Calculated properties

We ran SevenNet-l3i5 (machine-learned potential) on V12Al3Sn [Fm-3] and found that its cell volume V (Z = 4) is 920.3 Å³ and its volume per atom is 14.38 Å³.
When gamma-TaNO is calculated with PET-OMat-S (machine-learned potential), the cell volume is 329.6 Å³ and the number of atoms in the cell is 24.
We ran vdW-DF2 on Zn5CdS6 [R3m, #160] and found that its cell volume V (hexagonal axes) is 814.6 Å³, its number of formula units Z is 3 and its volume per atom is 22.63 Å³.
When cubic GeTe [Fm-3m] is calculated with PBEsol, the unit cell volume (Z = 4) is 204.6 Å³.
We ran r²SCAN+rVV10 on Rb2BeSnTe4 [Fddd] and found that its conventional cell volume (Z = 8) is 2459 Å³ and its volume per atom is 38.42 Å³.
When Bi3Sb3Se2STe6 [Cm, #8] is calculated with LDA, the cell volume (30 atoms) is 891.9 Å³.
When ZnPd2Ni4Mo [P-4m2, #115] is calculated with BEEF-vdW, the cell volume V (8 atoms) is 104.5 Å³.
We ran r2SCAN on Ce2Re3Si5 [P4/mnc] and found that its conventional cell volume (Z = 4) is 678.8 Å³ and its volume per atom is 16.97 Å³.
We ran r2SCAN on Sn2IF3 [Cmcm, #63] and found that its cell volume V is 553.2 Å³ and its number of atoms in the cell is 24.
We ran r2SCAN on NdNa2P5O15 [Cc, #9] and found that its unit cell volume is 1182 Å³ and its number of atoms in the cell is 92.
We ran MACE-MPA-0 (machine-learned potential) on NbYO4 [P2/c, #13] and found that its volume of the unit cell (Z = 2) is 152.8 Å³.
We ran HSE06+D3(BJ) on MgZnI3Br [P1] and found that its cell volume V is 214.5 Å³ and its number of formula units Z is 1.
We ran MACE-MPA-0 (machine-learned potential) on Pb2RbCsSTe2 [Cm, #8] (remark: doubtful: it relaxed to a cell whose proportions differ from the given one's by over 8%) and found that its conventional cell volume is 631.3 Å³ and its number of formula units Z is 2.
We ran r²SCAN+D3(BJ)-ATM on Ti2SiGeO8 [I-4m2, #119] and found that its unit cell volume (24 atoms) is 240.6 Å³.
When Cu2Ba2CS [P-6m2, #187] is calculated with r2SCAN, the cell volume V is 124.5 Å³ and the number of atoms in the cell is 6.
We ran BLYP on AuCu3-type Pt3Y and found that its unit cell volume (Z = 1) is 74.44 Å³ and its volume per atom is 18.61 Å³.
We ran PBE on Rh [P63/mmc, #194] and found that its unit-cell volume is 56.24 Å³ and its number of atoms in the cell is 4.
We ran r²SCAN+rVV10 on SrRa3Te4 [Pm-3m, #221] and found that its unit cell volume (8 atoms) is 358.2 Å³.
We ran SevenNet-l3i5 (machine-learned potential) on FeRuAl2O6 [C2/m, #12] and found that its unit cell volume is 250.5 Å³ and its number of formula units Z is 2.
When Be2MgAs2 [P-3m1, #164] is calculated with r2SCAN, the unit-cell volume (5 atoms) is 79.43 Å³.
We ran PET-OMAD-S (machine-learned potential) on NbTa2C3 [P-3m1, #164] and found that its unit-cell volume is 65.84 Å³ and its number of formula units Z is 1.
When AlWB MAB phase is calculated with r2SCAN, the volume of the unit cell is 138.4 Å³ and the number of formula units Z is 4.
When Pt2MoZr3 [P4/mmm, #123] is calculated with r2SCAN, the unit-cell volume is 111.2 Å³, the number of formula units Z is 1 and the volume per atom is 18.53 Å³.
We ran r2SCAN on RhCuCaF6 [P42nm, #102] and found that its unit cell volume (Z = 2) is 241.4 Å³.